DFT results

Q: What does r2SCAN give for hexagonal Ba2Mg12Au7 in P-6?
A: The electron occupation of the 5p subshell per barium atom is 6.0, the occupied Ba 5p band center relative to the Fermi level is -13.77 eV, the electron occupation of the 5d subshell per gold atom is 9.8 and the occupied Au 5d band center relative to the Fermi level is -5.02 eV.

Task: estimate the r2SCAN result for monoclinic YTi2TaO8 in C2/m.
Answer: electric field gradient (EFG) Vzz at yttrium nuclei 7.67 ×10²¹ V/m², yttrium electric field gradient (EFG) asymmetry parameter 0.97, electric field gradient (EFG) Vzz at titanium nuclei 6.19 ×10²¹ V/m², titanium electric field gradient (EFG) asymmetry parameter 0.32, magnitude of the Ti quadrupole coupling constant 36.9 MHz and highest ν_NQR(Ti) 7.84 MHz